{"compound": "P₂Se₆Sn", "space_group": "R3", "method": "DFT-r2SCAN", "n (E ⊥ c)": 3.046, "refractive index for light polarized along the c axis": 2.483}
{"compound": "GaPtSm", "space_group": "Pnma", "method": "DFT-r2SCAN", "principal EFG component V_zz at the Ga site [×10²¹ V/m²]": 6.64, "(V_xx − V_yy)/V_zz at the Ga site": 0.22, "abs(C_Q) for Ga [MHz]": 27.5, "frequency of the uppermost Ga NQR line [MHz]": 13.8}
{"compound": "diopside-type CaGe₂MgO₆", "system": "Ca vacancy", "method": "r2SCAN with HSE06 band edges", "emission linewidth at room temperature for electron capture by the -1 charge state [eV]": 0.73}
{"compound": "ScFeC2", "space_group": "P4/nmm", "method": "DFT-r2SCAN", "D_calc [g/cm³]": 5.00, "energy above the lowest-energy combination of other phases [meV per atom]": 41, "cohesive energy (E_coh) [eV/atom]": 6.27, "density of states at the Fermi level [per eV per atom]": 0.27}
{"compound": "ZrTi2Ni9", "space_group": "R3m", "method": "DFT-r2SCAN", "orbital-resolved DOS at E_F for Zr 4d (eV⁻¹ per Zr atom)": 0.15, "orbital-resolved DOS at E_F for Ti 3d (eV⁻¹ per Ti atom)": 0.23, "orbital-resolved DOS at E_F for Ni 3d (eV⁻¹ per Ni atom)": 0.24}
{"compound": "Rb2CuNiCl6", "space_group": "P-3m1", "method": "TM", "magnetic moment per atom [Bohr magnetons per atom]": 0.30}
{"compound": "Bi₂NiSc₆", "space_group": "P6̄2m", "method": "DFT-r2SCAN", "μ_0M [T]": 0.24, "P(E_F) [%]": 36}
{"compound": "Th2ScNi2", "space_group": "P4/mbm", "method": "DFT-r2SCAN", "number of electrons in occupied 6d states per Th atom": 3.2, "thorium 6d band centre (filled states only, Fermi level at zero) [eV]": -2.12, "number of electrons in occupied 5f states per Th atom": 0.5, "thorium 5f band centre (filled states only, Fermi level at zero) [eV]": -1.47, "number of electrons in occupied 3d states per Sc atom": 1.7, "scandium 3d band centre (filled states only, Fermi level at zero) [eV]": -1.35}
{"compound": "SiO₂/Si(001), rough model", "method": "r2SCAN+rVV10", "remark": "an idealized interface; not checked against measurements", "clamped-ion inverse interface capacitance [m²/F]": 9.8, "excess equivalent oxide thickness Δt_eq at fixed ionic positions [Å]": 3.4}
{"compound": "U2Se3S", "space_group": "C2/m", "method": "r2SCAN+rVV10", "hole effective mass along b [m_0]": 2.4, "hole effective mass at 19° from the c* axis [m_0]": 10}
{"compound": "Pd6InAl", "space_group": "P4/mmm", "method": "DFT-r2SCAN", "imaginary part of the interband dielectric function at 3 eV": 11, "imaginary part of the interband dielectric function at 5 eV": 5.6}
{"compound": "AgCuIn₂Se₄", "space_group": "I4̄2m", "method": "r2SCAN + spin-orbit coupling", "remark": "The undoped crystal's own electrons and holes change the coefficient by 10 μV/K or more up to 10¹⁹ per cm³ at 300 K, up to 10²⁰ at 600 K and up to 10²⁰ at 900 K, and the second set's often at heavier doping and lower temperature too. Those values, of which some even have their sign reversed, hang on the gap, and on giving electrons and holes the same relaxation time. r2SCAN usually makes a gap too narrow. HSE06 gives these bands a gap of 0.59 eV", "undoped electrical conductivity over relaxation time at room temperature [×10¹⁸ per Ω m s]": 0.46, "undoped electrical conductivity over relaxation time at 600 K [×10¹⁸ per Ω m s]": 1.4, "undoped electrical conductivity over relaxation time at 900 K [×10¹⁸ per Ω m s]": 2.9}
{"compound": "C22H36CdN6O10S4", "space_group": "P-1", "method": "DFT-HSE06", "calculated bandgap [eV]": 3.70}
{"compound": "OTa₆", "space_group": "C2/m", "system": "at 3 GPa", "method": "DFT-HSE06", "average DOS within approximately ±0.4 eV of the Fermi level [states/eV per atom]": 0.413}
{"compound": "Gd3CoAl3Ge2", "space_group": "P-62m", "method": "DFT-r2SCAN", "mean Bader charge on gadolinium atoms [e]": 1.39, "mean Bader charge on cobalt atoms [e]": -2.10, "mean Bader charge on aluminum atoms [e]": 0.67, "mean Bader charge on germanium atoms [e]": -2.04}
{"compound": "Ba2Pd4BiSb3", "space_group": "P-4m2", "method": "r2SCAN+rVV10", "N(E_F) with SOC [per eV per atom]": 0.47}
{"compound": "F₇PaRb₂", "space_group": "C2/c", "method": "GW (G₀W₀@r2SCAN)", "Z(VBM)": 0.77, "spectral weight of the quasiparticle peak at the CBM": 0.75}
{"compound": "As₂Cl₉Cs₃", "space_group": "P3̄m1", "system": "mobile holes (h⁺)", "method": "HSE06 + spin-orbit coupling", "absolute Seebeck coefficient S(T = 300 K) at doping level N = 1e+18 cm⁻³ [μV K⁻¹]": 517, "absolute Seebeck coefficient S(T = 300 K) at doping level N = 1e+19 cm⁻³ [μV K⁻¹]": 320, "absolute Seebeck coefficient S(T = 300 K) at doping level N = 1e+20 cm⁻³ [μV K⁻¹]": 138, "absolute Seebeck coefficient S(T = 300 K) at doping level N = 1e+21 cm⁻³ [μV K⁻¹]": 30}
{"compound": "SrNiIr2Ga4", "space_group": "R-3m", "method": "DFT-r2SCAN", "CIELAB lightness": 79, "a* (CIELAB colour)": 6, "CIELAB b*": 8, "colour coordinate C* (CIELAB)": 10}
{"compound": "BaH₆N₃Rb", "space_group": "C2/c", "method": "DFT-r2SCAN", "calculated bandgap [eV]": 2.62}
{"compound": "Cu₆Ta₇", "space_group": "R3̄m", "method": "DFT-r2SCAN", "average DOS within approximately ±0.4 eV of the Fermi level [states/eV per atom]": 0.725}
{"compound": "Fe₂NbRu₂Sn₂Zr", "space_group": "P4̄m2", "method": "r2SCAN+rVV10", "maximum on-site magnetic moment [μ_B]": 2.16, "μ_0M [T]": 0.00, "magnitude of the spin polarisation P at the Fermi energy [%]": 0.00, "E(lowest non-FM order) − E(FM) [meV per magnetic atom]": -162}
{"compound": "Ba2Zn3Sn4Ge", "space_group": "P-4m2", "method": "DFT-r2SCAN", "formation energy from the elements [eV/atom]": -0.42}
{"compound": "AgCl₆InRb₂ double perovskite", "method": "r2SCAN+rVV10 shifted to the HSE06 gap", "α_dir(589 nm) [per μm]": 0.00, "η_max of an ideal 0.5 μm thick solar cell (direct transitions only) [%]": 5.4}